Ba2DyTaO6 (I4/m); PBEsol, harmonic; ratio of the lowest phonon gap's upper edge to its lower (1 if there is no gap) by PBEsol: 1.23; zero-point energy by PBEsol: 50.4 meV per atom; vibrational entropy at 298 K by PBEsol: 274 J/(mol K)
triclinic CuNbO3F (P-1); harmonic phonons (r2SCAN, with PBEsol's Born charges); ratio of the lowest phonon gap's upper edge to its lower (1 if there is no gap) by r2SCAN: 1.14; lowest optical phonon at Γ (negative if imaginary) by r2SCAN: 100 cm⁻¹; harmonic heat capacity at 298 K by r2SCAN: 115.8 J/(mol K)
tetragonal CaMg4Ag2Ge2 (P4/mmm), element: Ca; a learned potential, harmonic, at constant volume, on a structure that the potential relaxed and DFT didn't; harmonic heat capacity at 298 K by a learned potential: 211.5 J/(mol K)
hexagonal lanthana (La2O3); DFT-PBEsol; entropy at 298.15 K: 130.10 J/(mol K) [lab value: standard entropy 29.1 cal/(mol K)]
orthorhombic Ba2Pb (Pnma), element: Ba; r2SCAN, harmonic, at constant volume; harmonic heat capacity at 298 K by r2SCAN: 74.1 J/(mol K)
orthorhombic ZnAl2GeN4 (Pmn21), element: Ge; a learned potential, harmonic, at constant volume, on a structure that the potential relaxed and DFT didn't; harmonic heat capacity at 298 K by a learned potential: 128.0 J/(mol K)
orthorhombic LiNiF3 (Imm2); harmonic phonons (r2SCAN+U, with PBE+U's Born charges); ratio of the lowest phonon gap's upper edge to its lower (1 if there is no gap) by r2SCAN+U: 1; zero-point energy by r2SCAN+U: 55.1 meV per atom; vibrational entropy at 298 K by r2SCAN+U: 103.5 J/(mol K); harmonic heat capacity at 298 K by r2SCAN+U: 104.0 J/(mol K)
LiRaF3 (Pm-3m); PBEsol, harmonic; ratio of the lowest phonon gap's upper edge to its lower (1 if there is no gap) by PBEsol: 1; zero-point energy by PBEsol: 41.5 meV per atom; vibrational entropy at 298 K by PBEsol: 142.0 J/(mol K)
orthorhombic AgCd (Pnma); PET-OMAD, quasi-harmonic to first order, at constant pressure (on a structure that the potential relaxed and DFT didn't); heat capacity at constant pressure at 300 K by a learned potential: 49.0 J/(mol K)
cubic Cs2KIrCl6 (Fm-3m), element: Cs; a learned potential, harmonic, on a structure that the potential relaxed and DFT didn't; ratio of the lowest phonon gap's upper edge to its lower (1 if there is no gap) by a learned potential: 1.71; zero-point energy by a learned potential: 26.9 meV per atom; vibrational entropy at 298 K by a learned potential: 421 J/(mol K); mean frequency of Cs's vibrations by a learned potential: 46 cm⁻¹; root-mean-square displacement of Cs along one axis at 298 K by a learned potential: 0.176 Å
orthorhombic LuSc2O3Cl3 (Pmmn); r2SCAN+rVV10, harmonic, at constant volume; harmonic heat capacity at 298 K by r2SCAN: 187.2 J/(mol K)
orthorhombic Na2AuBi (Cmcm), temperature: 300; PET-OMAD, anharmonic (SCPH), at 300 K (on a structure that the potential relaxed and DFT didn't); volume at 300 K by SCPH in a learned potential: 26.77 Å³ per atom; vibrational entropy at 300 K by SCPH in a learned potential: 189.2 J/(mol K)
Pb2MgS2Se (P-3m1); PET-OMAD-S (machine-learned potential); entropy at 298.15 K: 247.92 J/(mol K)
half-Heusler MgNiSb (F-43m); PET-OMAD-S (machine-learned potential); lowest optical phonon at the zone centre (negative if imaginary): 181.6 cm⁻¹; mean linear thermal expansion coefficient at 300 K: 13.76 10⁻⁶/K; mean Grüneisen parameter at 300 K: 1.706; heat capacity at constant pressure at 300 K: 71.37 J/(mol K); entropy at 298.15 K: 94.41 J/(mol K)
C40 tantalum disilicide (TaSi2); PET-OMAD-S (machine-learned potential); lowest optical phonon at the zone centre (negative if imaginary): 116.5 cm⁻¹; mean linear thermal expansion coefficient at 300 K: 7.670 10⁻⁶/K; mean Grüneisen parameter at 300 K: 1.616; heat capacity at constant pressure at 300 K: 66.33 J/(mol K); entropy at 298.15 K: 71.79 J/(mol K) [lab value: linear thermal expansion coefficient 8.8 10⁻⁶/K (298 K), heat capacity 70.95 J/(mol K) (300 K, sample contains 1.30 wt% C), standard entropy 75.3 J/(mol K) (hexagonal, 298 K)]
AlB2-type scandium diboride (ScB2), at 15 GPa; DFT-PBEsol; entropy at 298.15 K: 29.688 J/(mol K)